We ran DFT (r2SCAN) on the lanthanum rhodium iridium boride LaRhIr2B2 (Cmmm) and found that its spectral reflectance R(λ) at 450 nm is 44 %, its spectral reflectance R(λ) at 550 nm is 50 %, its spectral reflectance R(λ) at 633 nm is 56 % and its spectral reflectance R(λ) at 650 nm is 56 %.
We ran DFT (r2SCAN) on intermetallic MoRh2Cu (I4/mmm) and found that its spectral reflectance R(λ) at 450 nm is 64 %, its spectral reflectance R(λ) at 550 nm is 60 %, its spectral reflectance R(λ) at 633 nm is 60 % and its spectral reflectance R(λ) at 650 nm is 60 %.
When intermetallic CaRh3Sn2 (P6/mmm) is calculated with DFT (r2SCAN), the spectral reflectance R(λ) at 450 nm is 44 %, the spectral reflectance R(λ) at 550 nm is 58 %, the spectral reflectance R(λ) at 633 nm is 67 % and the spectral reflectance R(λ) at 650 nm is 68 %.
When La2Ge2Se (R-3m) is calculated with r2SCAN+rVV10, the spectral reflectance R(λ) at 450 nm is 36 %, the spectral reflectance R(λ) at 550 nm is 46 %, the spectral reflectance R(λ) at 633 nm is 62 % and the spectral reflectance R(λ) at 650 nm is 62 %.
We ran DFT (r2SCAN) on Ag2TeS3 (C2/c) and found that its spectral reflectance R(λ) at 450 nm is 55 %, its spectral reflectance R(λ) at 550 nm is 53 %, its spectral reflectance R(λ) at 633 nm is 52 % and its spectral reflectance R(λ) at 650 nm is 52 %.
When intermetallic SrRhPdBi2 (P21/m) is calculated with r2SCAN+rVV10, the spectral reflectance R(λ) at 450 nm is 32 %, the spectral reflectance R(λ) at 550 nm is 45 %, the spectral reflectance R(λ) at 633 nm is 52 % and the spectral reflectance R(λ) at 650 nm is 55 %.
We ran DFT (r2SCAN) on intermetallic Hf2RuGa3 (P63/mmc) and found that its spectral reflectance R(λ) at 450 nm is 48 %, its spectral reflectance R(λ) at 550 nm is 49 %, its spectral reflectance R(λ) at 633 nm is 56 % and its spectral reflectance R(λ) at 650 nm is 56 %.
When intermetallic VCoAl5 (P4/mmm) is calculated with DFT (r2SCAN), the spectral reflectance R(λ) at 450 nm is 45 %, the spectral reflectance R(λ) at 550 nm is 48 %, the spectral reflectance R(λ) at 633 nm is 53 % and the spectral reflectance R(λ) at 650 nm is 53 %.
When intermetallic BaMgAuSn2 (I-4m2) is calculated with DFT (r2SCAN), the spectral reflectance R(λ) at 450 nm is 49 %, the spectral reflectance R(λ) at 550 nm is 50 %, the spectral reflectance R(λ) at 633 nm is 45 % and the spectral reflectance R(λ) at 650 nm is 44 %.
We ran DFT (r2SCAN) on Hf6SiBi2 (P-62m) and found that its spectral reflectance R(λ) at 450 nm is 46 %, its spectral reflectance R(λ) at 550 nm is 60 %, its spectral reflectance R(λ) at 633 nm is 55 % and its spectral reflectance R(λ) at 650 nm is 54 %.
When MoCrNi2 (I4/mmm) is calculated with DFT (r2SCAN), the spectral reflectance R(λ) at 450 nm is 61 %, the spectral reflectance R(λ) at 550 nm is 65 %, the spectral reflectance R(λ) at 633 nm is 65 % and the spectral reflectance R(λ) at 650 nm is 65 %.
We ran DFT (r2SCAN) on Sc2Ir2Zn (Immm) and found that its spectral reflectance R(λ) at 450 nm is 46 %, its spectral reflectance R(λ) at 550 nm is 45 %, its spectral reflectance R(λ) at 633 nm is 48 % and its spectral reflectance R(λ) at 650 nm is 49 %.
We ran DFT (r2SCAN) on Mg4Ag2Al (R-3m) and found that its spectral reflectance R(λ) at 450 nm is 77 %, its spectral reflectance R(λ) at 550 nm is 79 %, its spectral reflectance R(λ) at 633 nm is 75 % and its spectral reflectance R(λ) at 650 nm is 73 %.
When AgAu10Ga2 (Fmmm) is calculated with DFT (r2SCAN), the spectral reflectance R(λ) at 450 nm is 58 %, the spectral reflectance R(λ) at 550 nm is 69 %, the spectral reflectance R(λ) at 633 nm is 75 % and the spectral reflectance R(λ) at 650 nm is 75 %.
We ran DFT (r2SCAN) on ordered Mg0.5Zn2.5Pd2 (P4/mmm) and found that its spectral reflectance R(λ) at 450 nm is 53 %, its spectral reflectance R(λ) at 550 nm is 68 %, its spectral reflectance R(λ) at 633 nm is 73 % and its spectral reflectance R(λ) at 650 nm is 75 %.
When Hf4Cu2AsP (Pm) is calculated with DFT (r2SCAN), the spectral reflectance R(λ) at 450 nm is 42 %, the spectral reflectance R(λ) at 550 nm is 40 %, the spectral reflectance R(λ) at 633 nm is 43 % and the spectral reflectance R(λ) at 650 nm is 43 %.
When Nd3AlC (Pm-3m) is calculated with DFT (r2SCAN), the spectral reflectance R(λ) at 450 nm is 52 %, the spectral reflectance R(λ) at 550 nm is 50 %, the spectral reflectance R(λ) at 633 nm is 49 % and the spectral reflectance R(λ) at 650 nm is 48 %.
We ran DFT (r2SCAN) on intermetallic CuAg3Zn12 (P4/mmm) and found that its spectral reflectance R(λ) at 450 nm is 78 %, its spectral reflectance R(λ) at 550 nm is 79 %, its spectral reflectance R(λ) at 633 nm is 79 % and its spectral reflectance R(λ) at 650 nm is 79 %.
We ran DFT (r2SCAN) on the neodymium palladium germanide NdPd2Ge2 (I4/mmm) and found that its spectral reflectance R(λ) at 450 nm is 37 %, its spectral reflectance R(λ) at 550 nm is 41 %, its spectral reflectance R(λ) at 633 nm is 51 % and its spectral reflectance R(λ) at 650 nm is 53 %.
When Pd2ScO4 (I41/a) is calculated with DFT (r2SCAN), the spectral reflectance R(λ) at 450 nm is 30 %, the spectral reflectance R(λ) at 550 nm is 23 %, the spectral reflectance R(λ) at 633 nm is 20 % and the spectral reflectance R(λ) at 650 nm is 20 %.
When intermetallic Y2Mg3Ag9 (C222) is calculated with DFT (r2SCAN), the spectral reflectance R(λ) at 450 nm is 58 %, the spectral reflectance R(λ) at 550 nm is 68 %, the spectral reflectance R(λ) at 633 nm is 75 % and the spectral reflectance R(λ) at 650 nm is 76 %.
When intermetallic Ag7Al3 (Pm) is calculated with DFT (r2SCAN), the spectral reflectance R(λ) at 450 nm is 68 %, the spectral reflectance R(λ) at 550 nm is 70 %, the spectral reflectance R(λ) at 633 nm is 74 % and the spectral reflectance R(λ) at 650 nm is 76 %.
We ran DFT (r2SCAN) on Sr2Pd4ZnGe3 (P-4m2) and found that its spectral reflectance R(λ) at 450 nm is 47 %, its spectral reflectance R(λ) at 550 nm is 64 %, its spectral reflectance R(λ) at 633 nm is 64 % and its spectral reflectance R(λ) at 650 nm is 65 %.
When Ta2Nb2Pd (I4/mmm) is calculated with DFT (r2SCAN), the spectral reflectance R(λ) at 450 nm is 53 %, the spectral reflectance R(λ) at 550 nm is 64 %, the spectral reflectance R(λ) at 633 nm is 65 % and the spectral reflectance R(λ) at 650 nm is 65 %.